Calculations on hexagonal ScHf3Zr2 (space group P-62m) with r2SCAN yield an electrons outside the atoms per formula unit of 0.02.